First-principles data

[DFT-PBEsol] Cs2ZnCl4 (cesium tetrachlorozincate) (I4/mmm): cell volume V (14 atoms) = 419.1 Å³
[DFT-PBE] ZrHf3O8 (C2/m): cell volume V = 690.4 Å³, number of formula units Z = 4